Calculated properties

## Al$_{5}$NbRuTi (space group P4/mmm)
r²SCAN+rVV10 results
average volume per atom: 15.2 Å³/atom

## cubic NNi$_{4}$
DFT-r2SCAN results
spontaneous magnetization: 0.19 T
degree of spin polarisation at the Fermi energy: -42 %